Task: estimate the r2SCAN result for cubic Sr₃SnTe₄ (space group Pm3̄m, No. 221).
Answer: unit cell volume 293.1 Å³ and number of formula units Z 1

Task: estimate the PBEsol result for tetragonal HfNbO₄ (space group I4₁/amd, No. 141).
Answer: unit cell volume (Z = 4) 250.6 Å³ and volume per atom 10.44 Å³

Task: estimate the PET-MAD-S 1.6 (machine-learned potential) result for monoclinic GaAlO₃ (space group P2₁, No. 4).
Answer: unit-cell volume (10 atoms) 137.6 Å³

Task: estimate the r2SCAN result for orthorhombic BiMg₂O₂(AsO₄) (space group Cmcm, No. 63).
Answer: volume of the unit cell (Z = 4) 523.2 Å³

Task: estimate the PET-MAD-S 1.6+D3(BJ) (machine-learned potential) result for Ba4Se3Te (space group I4/mmm).
Answer: cell volume V 602.4 Å³, number of formula units Z 2 and volume per atom 37.65 Å³

Task: estimate the PET-OMAD-S (machine-learned potential) result for Cd2Zn2SSe3 (space group P3m1).
Answer: unit cell volume (8 atoms) 194.9 Å³ and volume per atom 24.36 Å³

Task: estimate the BEEF-vdW result for orthorhombic Sr₂PtP (space group Amm2, No. 38).
Answer: unit cell volume 216.8 Å³ and number of formula units Z 2

Q: What does SCAN+rVV10 give for rhombohedral YScIn₂N₄ (space group R3̄m, No. 166)?
A: The cell volume V (hexagonal axes, 24 atoms) is 305.1 Å³.

Task: estimate the r2SCAN result for cubic Cs₂HfCl₆ (space group Fm3̄m, No. 225).
Answer: unit cell volume 1155 Å³ and number of atoms in the cell 36

Task: estimate the r2SCAN result for Hf2MoB2 (space group P4/mbm).
Answer: cell volume 133.2 Å³ and number of atoms in the cell 10

Task: estimate the PBEsol result for monoclinic ZrO2 (space group P21/c).
Answer: volume of the conventional unit cell (Z = 4) 139.8 Å³ and volume per atom 11.65 Å³

Q: What does PBE give for Hf3ZrN2 (space group Cc)?
A: The conventional cell volume (24 atoms) is 377.5 Å³.